Computed values

[derived from the RPA on the volume (on r²SCAN's orbitals)] Li2MgZrO4 (No. 119): theoretical density from the RPA equilibrium volume = 4.053 g cm⁻³